Simulation summary

## MoC₂ [P6₂22]
LDA results
unit cell volume: 75.74 Å³
number of atoms in the cell: 9

## fluorite-type AuGa₂
r2SCAN results
unit cell volume (Z = 4): 227.2 Å³
volume per atom: 18.93 Å³

## U2ReOs [Pmm2]
r2SCAN results
unit cell volume (4 atoms): 72.56 Å³

## Sc₃H₂CO [R3m]
PBE results
unit cell volume (hexagonal axes): 226.4 Å³
number of atoms in the cell: 21

## Al₃CO₂ [P2₁/c]
r2SCAN results
unit cell volume: 303.1 Å³
number of atoms in the cell: 24

## RbCsGeF₆ [P3m1]
SevenNet-l3i5 (machine-learned potential) results
unit cell volume (Z = 1): 170.1 Å³
volume per atom: 18.90 Å³

## CoPtO₃ [R3̄]
r2SCAN+U results
unit cell volume (hexagonal axes): 324.3 Å³
number of formula units Z: 6
volume per atom: 10.81 Å³

## La₂AgSb [P4/mmm]
r2SCAN+rVV10 results
unit cell volume (4 atoms): 115.2 Å³